Computed values

Formula & Symmetry & Theory & Result \\
\hline
CaZnW2O8 & I-4 & HISS & unit cell volume (Z = 2) 284.0 Å³ \\
MgWMoN$_{4}$ & R3m & r²SCAN & cell volume (hexagonal axes, 21 atoms) 201.2 Å³ \\
Cs$_{2}$Pu$_{2}$F$_{7}$ & Cmmm & r2SCAN+U & volume of the unit cell 473.9 Å³; number of atoms in the cell 22 \\
ZrICl$_{2}$ & Cmcm & r2SCAN+rVV10 & conventional cell volume 503.5 Å³; number of atoms in the cell 16 \\
Mn3FeAl11 & P1 & r²SCAN & volume of the conventional unit cell 210.8 Å³; number of atoms in the cell 15 \\
perovskite BaSnO$_{3}$ & - & PET-MAD-S 1.6 (machine-learned potential) & unit-cell volume 70.48 Å³; number of atoms in the cell 5 \\
IrGaS & Pmn21 & PBEsol & cell volume (6 atoms) 95.76 Å³; volume per atom 15.96 Å³ \\
ordered Mg$_{0.5}$Zn$_{0.5}$S$_{0.25}$Se$_{0.75}$ & P3m1 & PBEsol & volume of the unit cell 186.9 Å³; number of atoms in the cell 8 \\